Simulation summary

[PBEsol] cubic BPd3Sm in #221 (remark: another spin order may be lower): magnetic moment = 5.55 μB/formula unit